Simulation summary

crystal & space group & functional & remark & result \\
\hline
Co$_2$VTaSb$_2$ & No. 115 & DFT-r2SCAN & - & cell volume 102.3 Å³; number of atoms in the cell 6; volume per atom 17.06 Å³ \\
Ca$_4$Sr$_4$Ba & No. 139 & DFT-r2SCAN & - & cell volume (Z = 2) 924.8 Å³ \\
V3Ru4Zn & R-3m & PET-OMat-S (machine-learned potential) & - & cell volume (hexagonal axes, 24 atoms) 325.8 Å³; volume per atom 13.58 Å³ \\
barium hexafluorotitanate & No. 10 & DFT-r2SCAN & - & volume of the unit cell (8 atoms) 121.3 Å³; volume per atom 15.16 Å³ \\
A15 triniobium tin & No. 223 & DFT-HSE06 & - & volume of the conventional unit cell 147.7 Å³; number of formula units Z 2 \\
HfGe$_3$Si$_4$O$_{16}$ & No. 1 & DFT-r2SCAN & - & volume of the unit cell 392.0 Å³; number of formula units Z 1 \\
zincblende magnesium sulphide & - & DFT-r2SCAN & - & cell volume V (8 atoms) 181.6 Å³ \\
RhLi$_4$O$_4$ & No. 87 & SevenNet-l3i5 (machine-learned potential) & - & unit cell volume 194.1 Å³; number of formula units Z 2; volume per atom 10.78 Å³ \\
Pt2Si & I4/mmm & DFT (LDA) & - & conventional cell volume 90.87 Å³; number of formula units Z 2 \\
Ga$_3$RbO$_5$ & No. 51 & DFT-r2SCAN & - & volume of the unit cell (Z = 2) 219.2 Å³ \\
InAgZn & No. 129 & DFT-PBEsol & - & volume of the conventional unit cell (Z = 2) 109.5 Å³ \\
CdSiN$_2$ & No. 187 & PBE+D3(BJ) & - & volume of the conventional unit cell (4 atoms) 57.81 Å³ \\
Zn3Al & I4/mmm & PET-OMat-S (machine-learned potential) & - & unit cell volume (Z = 2) 123.7 Å³ \\
aluminium phosphide & No. 136 & DFT-PBEsol & - & volume of the conventional unit cell 171.6 Å³; number of formula units Z 4 \\
CsCrTe2 & R3m & MACE-MPA-0 (machine-learned potential) & - & volume of the unit cell (hexagonal axes) 403.7 Å³; number of formula units Z 3; volume per atom 33.65 Å³ \\
Cs2Sn2S3 & I213 & r2SCAN+rVV10 & - & volume of the unit cell (28 atoms) 1101 Å³; volume per atom 39.33 Å³ \\
HgPbSiSe$_4$ & No. 82 & DFT-PBE & - & unit cell volume (14 atoms) 388.9 Å³ \\
silver pyrosilicate & No. 4 & DFT-r2SCAN & - & conventional cell volume 828.6 Å³; number of formula units Z 4 \\
Sn$_2$VS$_6$ & No. 148 & r2SCAN+rVV10 & - & volume of the unit cell (hexagonal axes, Z = 3) 579.0 Å³ \\
Sn2SeS3 & R-3m & r2SCAN+rVV10 & - & unit cell volume (hexagonal axes) 866.5 Å³; number of formula units Z 6 \\
Ti2MoAl5 & P4/mmm & DFT-PBEsol & - & volume of the unit cell (8 atoms) 122.6 Å³ \\
RuTaN & No. 129 & PET-OMat-S (machine-learned potential) & - & conventional cell volume 73.08 Å³; number of formula units Z 2 \\
MnCoK$_2$S$_4$ & No. 70 & DFT-r2SCAN & - & cell volume 1566 Å³; number of formula units Z 8; volume per atom 24.47 Å³ \\
Ga$_4$Sb$_3$As & No. 121 & r2SCAN+rVV10 & - & unit cell volume 429.6 Å³; number of atoms in the cell 16; volume per atom 26.85 Å³ \\
NpMnBa$_3$S$_6$ & No. 167 & r2SCAN+rVV10 & - & unit-cell volume (hexagonal axes, 66 atoms) 1705 Å³; volume per atom 25.84 Å³ \\
Mn2SbN & P-6m2 & DFT-r2SCAN & not the ground state & unit cell volume 59.87 Å³; number of atoms in the cell 4 \\
Cu$_3$KS$_2$ & No. 12 & DFT-PBE & - & unit-cell volume 440.4 Å³; number of formula units Z 4 \\
Ag$_2$Na$_3$ & No. 123 & DFT-PBEsol & - & unit-cell volume 240.2 Å³; number of formula units Z 2 \\
Na2CuSbS4 & I-4 & DFT-r2SCAN & - & unit cell volume 387.2 Å³; number of atoms in the cell 16 \\
CaCsAs & No. 129 & DFT-PBE & - & conventional cell volume 227.0 Å³; number of atoms in the cell 6 \\
MoW$_2$O$_7$ & No. 4 & DFT-r2SCAN & - & conventional cell volume 461.6 Å³; number of formula units Z 4; volume per atom 11.54 Å³ \\
PtCu3 & Pm-3m & HSEsol & - & volume of the conventional unit cell 49.44 Å³; number of formula units Z 1; volume per atom 12.36 Å³ \\